| Formula | Symmetry | Method | Mass density [g cm⁻³] |
|---|---|---|---|
| Yb3Co4Ge13 | No. 223 | r2SCAN | 8.57 |